BaCF in C2/m, no. 12, N on the C site (NC), site fraction 1/8 | PBEsol | substitutional energy -1.28 eV
Nb6Mo5Rh in Immm, no. 71, u: 2.5, j: 0.51, double counting: fixed, kelvin: 600 | PBEsol+DMFT at 600 K with U = 2.5 eV, J = 0.51 eV and a fixed double counting | relative DMFT spectral weight of the magnetic ions at the poorer gap edge (taken as 0 for no gap or a gap set by a wide band) 0.00 %